r²SCAN+rVV10 run on KNdS₄Si (space group P2₁, No. 4) finished: K-site V_zz = 0.85 ×10²¹ V/m², η_Q(K) = 0.39, absolute value of eQV_zz/h at the potassium nucleus = 1.24 MHz, K NQR frequency ν_NQR (highest line) = 0.635 MHz, Si-site V_zz = -1.19 ×10²¹ V/m², η_Q(Si) = 0.39
r²SCAN run on Y2Pd3CuSi4 (space group P-4m2) finished: Y-site V_zz = 3.14 ×10²¹ V/m², η_Q(Y) = 0.22, Cu-site V_zz = -0.61 ×10²¹ V/m², η_Q(Cu) = 0.00, absolute value of eQV_zz/h at the copper nucleus = 3.22 MHz, Cu NQR frequency ν_NQR (highest line) = 1.61 MHz
r²SCAN run on AcAlMoO₆ (space group P312, No. 149) finished: Mo-site V_zz = 0.53 ×10²¹ V/m², η_Q(Mo) = 0.00, absolute value of eQV_zz/h at the molybdenum nucleus = 0.282 MHz, Mo NQR frequency ν_NQR (highest line) = 0.085 MHz, O-site V_zz = 2.60 ×10²¹ V/m², η_Q(O) = 0.46
r²SCAN run on CSc₂Se (space group R3̄m, No. 166) finished: Se-site V_zz = 5.14 ×10²¹ V/m², η_Q(Se) = 0.00
r²SCAN+U run on FeMg₂O₈Ta₂ (space group C2/c, No. 15) finished: Ta-site V_zz = 16.1 ×10²¹ V/m², η_Q(Ta) = 0.39, absolute value of eQV_zz/h at the tantalum nucleus = 1231 MHz, Ta NQR frequency ν_NQR (highest line) = 260 MHz
r²SCAN+U run on perovskite F₃FeNa finished: Na-site V_zz = -0.81 ×10²¹ V/m², η_Q(Na) = 0.93, absolute value of eQV_zz/h at the sodium nucleus = 2.03 MHz, Na NQR frequency ν_NQR (highest line) = 1.15 MHz, Fe-site V_zz = 17.8 ×10²¹ V/m², η_Q(Fe) = 0.10
r²SCAN+rVV10 run on BCsSe₂ (space group C2/c, No. 15) finished: Cs-site V_zz = 5.53 ×10²¹ V/m², η_Q(Cs) = 0.28, absolute value of eQV_zz/h at the cesium nucleus = 0.459 MHz, Cs NQR frequency ν_NQR (highest line) = 0.098 MHz, B-site V_zz = 0.156 ×10²¹ V/m², η_Q(B) = 0.60
r²SCAN+rVV10 run on C12H11Cl2N3Zn (space group P-1) finished: Zn-site V_zz = -3.98 ×10²¹ V/m², η_Q(Zn) = 0.62, absolute value of eQV_zz/h at the zinc nucleus = 11.7 MHz, Zn NQR frequency ν_NQR (highest line) = 3.30 MHz